r²SCAN+rVV10 predicts that In$_3$GaSb$_4$ in P$\bar{4}$3m has a wavenumber shift per unit pressure of the highest-lying mode of 6.5 cm-1/GPa, a Grüneisen constant of the highest-frequency vibration of 1.54, a γ$_{min}$ for phonon modes with ω ≥ 50 cm-1 of 1.2 and an incompressibility of 47 GPa. AM05 gives LiTiRhPb in F$\bar{4}$3m a softest optical mode frequency at q = 0 (negative if unstable) of 161.1 1/cm, an average ε$_∞$ of 22.68, an isotropically averaged refractive index n(λ → ∞) of 4.763 and an optical anisotropy Δn (n$_e$ − n$_o$) of 0.000.